{"formula": "SnGe₄CSi₂", "sg": "P1, #1", "xc": "GFN1-xTB (tight binding)", "cell volume [Å³]": 164.6, "number of formula units Z": 1}
{"formula": "Na₃AlAsP", "sg": "C2/m, #12", "xc": "DFT (LDA)", "unit cell volume (24 atoms) [Å³]": 529.6}
{"formula": "NaSbSeTe", "sg": "Pmn2₁, #31", "xc": "SevenNet-0+D3(BJ) (machine-learned potential)", "remark": "doubtful", "volume of the unit cell [Å³]": 225.0, "number of formula units Z": 2, "volume per atom [Å³]": 28.13}
{"formula": "In₃As₂Sb", "sg": "I4̄m2, #119", "xc": "DFT-PBEsol", "unit cell volume (12 atoms) [Å³]": 363.8}
{"formula": "β-Ga2O3", "sg": "C2/m", "xc": "r2SCAN+rVV10", "unit cell volume (20 atoms) [Å³]": 208.4}
{"formula": "LaFeGa₅", "sg": "P4/mmm, #123", "xc": "DFT-PBEsol", "remark": "not the ground state; doubtful", "unit cell volume [Å³]": 127.2, "number of formula units Z": 1}
{"formula": "MnFe₂Al₃", "sg": "P4/mmm, #123", "xc": "WC", "volume of the unit cell [Å³]": 71.86, "number of atoms in the cell": 6}
{"formula": "YZr4Ru5", "sg": "P4/mmm", "xc": "DFT-r2SCAN", "unit cell volume [Å³]": 178.0, "number of formula units Z": 1}
{"formula": "Al₂Ga₂TiO₈", "sg": "C2/m, #12", "xc": "DFT-HSE06", "unit cell volume [Å³]": 279.0, "number of formula units Z": 2}
{"formula": "CeSF", "sg": "P4/nmm", "xc": "PET-OMat-S (machine-learned potential)", "volume of the conventional unit cell (Z = 2) [Å³]": 110.3}
{"formula": "Ba", "sg": "Im3̄m, #229", "xc": "optB86b-vdW", "cell volume V [Å³]": 116.7, "number of atoms in the cell": 2, "volume per atom [Å³]": 58.36}
{"formula": "CrReO₅", "sg": "C2/c, #15", "xc": "r2SCAN+rVV10", "unit cell volume (Z = 4) [Å³]": 383.3}
{"formula": "Cd2Zn4Se3S3", "sg": "P1", "xc": "DFT-PBEsol", "unit cell volume [Å³]": 268.5, "number of formula units Z": 1}
{"formula": "Sc₂AsSbO₈", "sg": "Cmmm, #65", "xc": "DFT-r2SCAN", "unit-cell volume (24 atoms) [Å³]": 269.6}
{"formula": "Au₂CdSiSe₄", "sg": "I4̄2m, #121", "xc": "PBE0", "volume of the unit cell (Z = 2) [Å³]": 404.6}
{"formula": "chalcopyrite CuFeS₂", "xc": "PBE0", "cell volume [Å³]": 297.9, "number of atoms in the cell": 16}